CuSbTe (space group Pnma, orthorhombic) was studied in r²SCAN, where its unit cell volume equals 342.1 Å³ and its number of atoms in the cell equals 12.
Within PBEsol, AlInO3 (space group R3c, rhombohedral) is found to have a unit cell volume (hexagonal axes) of 307.6 Å³, a number of atoms in the cell of 30 and a volume per atom of 10.25 Å³.
ZnFrAs (space group P-6m2, hexagonal) was studied in r2SCAN-L, where its unit cell volume (Z = 1) equals 95.06 Å³.
Cr4MnTi3 (space group Im-3m, cubic) was studied in MACE-MPA-0 (machine-learned potential), where its unit cell volume (Z = 2) equals 215.3 Å³ and its volume per atom equals 13.45 Å³.
Within r2SCAN+D4, corundum-type Nb2Mg4O9 is found to have a unit cell volume of 320.4 Å³ and a number of formula units Z of 2.
Within r2SCAN+rVV10, Co2MoTi2Ta (space group Fmm2, orthorhombic) is found to have a unit cell volume of 343.9 Å³ and a number of atoms in the cell of 24.
InLa3Te6 (space group P21/m, monoclinic) was studied in r2SCAN+rVV10, where its unit cell volume equals 679.4 Å³ and its number of formula units Z equals 2.
Zn3V2NbTi6 (space group Cmmm, orthorhombic) was studied in SG4, where its unit cell volume (24 atoms) equals 367.9 Å³.
LiFe6Si3Ge (space group R3m) was studied in PET-OMat-S (machine-learned potential), where its unit cell volume (hexagonal axes) equals 397.9 Å³ and its number of formula units Z equals 3.
Within r2SCAN+D3(BJ), C28H20N2O4 (space group C2/c, monoclinic) is found to have a unit cell volume of 2001 Å³ and a number of atoms in the cell of 216.
Within PBEsol, Mg6SSe2Te3 (space group Pm, monoclinic) is found to have a unit cell volume of 345.4 Å³, a number of formula units Z of 1 and a volume per atom of 28.78 Å³.
Within r²SCAN, ZnPd2Y (space group P63/mmc, hexagonal) is found to have a unit cell volume of 147.9 Å³ and a number of atoms in the cell of 8.